First-principles data

Formula & Symmetry & Theory & Spectral width of the hyperbolic regime [eV] & Absorptive part ε$_{2}$ of the interband dielectric function averaged from 800 to 2500 nm \\
\hline
AgGaLa$_{2}$Ru & P2$_{1}$/m & r²SCAN & 0.00 & 41 \\
Y5CuSe4 & C2/m & r²SCAN & 0.00 & 28 \\